Calculated properties

Task: estimate the r2SCAN result for CoYbSi (#62).
Answer: volume 16 Å³/atom